Computed values

r2SCAN+U gives K3CeCr2O8 (space group Cm, monoclinic) a formation energy of -2.4 eV atom⁻¹.
r2SCAN meta-GGA predicts that BaRuTeO6 (space group P312, trigonal) has a rate of change of the band gap with pressure of 1.1 meV/GPa, a theoretical volume deformation potential of the band gap aV of -0.10 eV, a theoretical change in the smallest direct energy gap per unit volumetric strain of 0.16 eV, a log-log slope of magnetic moment versus volume of 0.07 and a bulk modulus of 89.3 GPa.
r2SCAN+rVV10 with HSE06 band edges gives a neodymium antisite on the sodium site (Nd_Na) in Na3NdSc2Te6 (space group C2/m, monoclinic) (site 2a at 0 0 0) (remark: further charges may be stable; 4f levels left out) a (2+/1+) charge transition level above the VBM of 1.40 eV, a (2+/1+) charge transition level below the CBM of 0.12 eV, a (1+/0) charge transition level above the VBM of 1.49 eV and a (1+/0) charge transition level below the CBM of 0.03 eV.
rVV10 predicts that C11H13ClN2O (space group P-1, triclinic) (+0.5% uniaxial strain along [100]) has an E(ε) − E(0) of 0.045 meV/atom and a uniaxial stress σ (positive in tension) of 0.084 GPa.
r2SCAN+rVV10 predicts that Bi2SnS4 (space group Pnma) has a bulk modulus of 33.9 GPa.
optB88-vdW gives Nb6CuAsP (space group P-6) (+1.2% biaxial strain in the (0001) plane) an electronic density of states near the Fermi level (within about 0.2 eV) of 0.912 states/eV per atom.
r2SCAN meta-GGA gives Ba2PdCrO6 (space group P-3m1) an occupation n_5p per Ba atom of 5.9, an occupied Ba 5p band center relative to the valence band maximum of -11.73 eV, an occupation n_4d per Pd atom of 7.9, an occupied Pd 4d band center relative to the valence band maximum of -4.88 eV, an occupation n_3d per Cr atom of 4.0 and an occupied Cr 3d band center relative to the valence band maximum of -3.23 eV.
Boltzmann equation in r2SCAN+rVV10, with Sr's mass set to 118.7 gives Sr2P2Se6 (space group P21/c, monoclinic) (temperature: 300, mass of: Sr, mass: 118.7) a relative coherence contribution to the lattice thermal conductivity at 300 K (BTE, r2SCAN, one element's mass changed) of 10.15 %, a r2SCAN BTE 4ph share of heat-carrying phonon scattering at T = 300 K with mass substitution on one element of 7.6 %, a mean free path Λ50 at which the normalized cumulative κ_lat reaches 0.5 (r²SCAN BTE, one element's mass modified, T = 300 K) of 28.8 nm, a r2SCAN phonon thermal conductivity in the a direction at 300 K from Boltzmann transport theory with one element's mass artificially altered of 1.18 W m⁻¹ K⁻¹, a b-direction κph at 300 K from the Peierls–Boltzmann equation at the r²SCAN level, with one element assigned a different atomic mass of 1.13 W m⁻¹ K⁻¹ and a κL along c at 300 K (r2SCAN BTE, mass of one atomic species changed) of 1.45 W m⁻¹ K⁻¹.
r2SCAN meta-GGA predicts that KCdAs (space group P4/nmm) (temperature: 300) has a lattice thermal conductivity along [001] at 300 K obtained by solving the BTE with r2SCAN force constants of 0.99 W m⁻¹ K⁻¹.
r2SCAN meta-GGA predicts that Pd3Se2 (space group C2/c) has a nearest-neighbour Pd–Se distance of 2.45 Å.
r2SCAN meta-GGA predicts that Ti3PO2 (space group P-3m1, trigonal) has a formation energy of -2.0 eV atom⁻¹.
r2SCAN meta-GGA gives the (001) surface of Zr2Ti2N3 (space group C2/m) (ending in Ti over N) a surface energy γ of 2.1 J/m².
r2SCAN meta-GGA predicts that TiRhGa (space group P-62m, hexagonal) has a density of states at the Fermi level of 0.29 per eV per atom.
r2SCAN meta-GGA predicts that CaRuAs2 (space group P4/nmm) has an abs(CQ) for Ru of 54.6 MHz and a highest pure quadrupole resonance frequency of ruthenium of 16.4 MHz.
r2SCAN+U gives AcV3(BO3)4 (space group R3, rhombohedral) a saturation magnetisation μ_0M_s of 0.33 T.
r2SCAN meta-GGA predicts that Nd2BeBO2 (space group Immm) has a density of 6.24 g/cm^3, an E_hull (compound itself excluded from the hull) of 378 meV/atom and a total DOS at the Fermi energy of 0.24 per eV per atom.
r2SCAN meta-GGA predicts that InTa2S4 (space group Imm2, orthorhombic) has an occupation n_5s per In atom of 1.7, an In 5s-band center vs. EF (occupied states) of -3.60 eV, an occupation n_5p per In atom of 1.1, an occupation n_5d per Ta atom of 3.9, an occupation n_3p per S atom of 4.5 and a S 3p-band center vs. EF (occupied states) of -3.78 eV.
TASK predicts that CaAlGeO4F (space group C2/c, monoclinic) has a harmonic mean of the directional hole effective masses of 2.164 m0.
r2SCAN meta-GGA predicts that HfAuAl (space group F-43m, cubic) has a G-modulus of 66 GPa and a Young's modulus E of 171 GPa.
r2SCAN meta-GGA predicts that a neutral indium vacancy (V_In) in InAl2N3 (space group Cmc21, orthorhombic) (In-rich) has a ΔEf without atomic relaxation of 6.69 eV and a net moment change of 3 μ_B.
PBEsol+DMFT gives MnZnSe2 (space group P-4m2, tetragonal) (remark: not the ground state) a long-time d-shell moment in the paramagnet (maximum over sites) of 4.768 μ_B and a max. instantaneous d moment of 4.793 μ_B.
r2SCAN with HSE06 band edges gives a titanium vacancy (V_Ti) in BaTi2O5 (space group Pnma, orthorhombic) (site 4c at 0.15 0.25 0.59) a (3+/2+) charge transition level above the VBM of 0.84 eV, a (3+/2+) charge transition level below the CBM of 3.69 eV, a (2+/1+) charge transition level above the VBM of 0.93 eV and a (2+/1+) charge transition level below the CBM of 3.61 eV.
r2SCAN meta-GGA predicts that Ca2AlSn2 (space group C2/m) has a CIELAB lightness L* of 76, a colour parameter a* of 1, a CIELAB b* of -5 and a metric chroma C*ab of 5.
r2SCAN + spin-orbit coupling gives holes in CaHgO2 (space group R-3m) a peak thermoelectric power factor per relaxation time at 300 K of 10 ×10¹⁰ W/(m K² s), a peak thermoelectric power factor per relaxation time at 600 K of 33 ×10¹⁰ W/(m K² s) and a peak thermoelectric power factor per relaxation time at 900 K of 53 ×10¹⁰ W/(m K² s).